Calculations on Ge2 Hf3 [P4/mbm, #127] with vdW-DF-cx yield a conventional cell volume (10 atoms) of 183.6 Å³. Calculations on Co1 Ir1 Rh2 [I$\bar{4}$m2, #119] with SevenNet-l3i5 (machine-learned potential) yield a conventional cell volume of 108.0 Å³ and a number of formula units Z of 2. With r2SCAN+SOC, we obtain for Mo1 S3 Sr1 [Pm$\bar{3}$m, #221] a conventional cell volume (Z = 1) of 107.4 Å³. Calculations on Au3 Bi2 Cs1 K2 [R$\bar{3}$m, #166] with r2SCAN+rVV10 yield a conventional cell volume (hexagonal axes) of 765.8 Å³ and a number of formula units Z of 3. Calculations on Pt6Al3In5Si [R3] with DFT-PBEsol yield a conventional cell volume (hexagonal axes, 45 atoms) of 814.5 Å³. Calculations on Cd1 Ni4 Pd2 Zn5 [I4/mmm, #139] with r2SCAN+rVV10 yield a conventional cell volume of 305.6 Å³ and a number of formula units Z of 2. Calculations on Re3Mn3In2C2 [P-4m2] with MACE-MPA-0 (machine-learned potential) (remark: not the ground state) yield a conventional cell volume of 134.5 Å³ and a number of atoms in the cell of 10. Calculations on Cu1 Mo1 O8 Te1 V1 [P$\bar{1}$, #2] with DFT (r2SCAN) yield a conventional cell volume of 351.1 Å³ and a number of formula units Z of 2. With hybrid DFT (HSE06), we obtain for Lu1 O6 Ta1 Ti1 [P$\bar{3}$1c, #163] a conventional cell volume of 219.0 Å³ and a number of formula units Z of 2. With HSE06+D3, we obtain for In1 P1 S2 Se2 [C2, #5] a conventional cell volume (12 atoms) of 297.1 Å³. With DFT (r2SCAN), we obtain for Al1 Y4 Zn1 [P4/mmm, #123] a conventional cell volume of 161.4 Å³, a number of atoms in the cell of 6 and a volume per atom of 26.90 Å³. Calculations on Co2Sb2Se5 [Pmn21] with r2SCAN+rVV10 yield a conventional cell volume of 1522 Å³ and a number of formula units Z of 8.